Calculated properties

Crystal & Space group & Method & Mixing energy relative to Mg$_3$Sb$_2$ and Mg$_3$Bi$_2$ in the P-3m1 structure [meV per atom] \\
\hline
Bi$_3$Mg$_6$Sb & #8 & PBE & 2.025 \\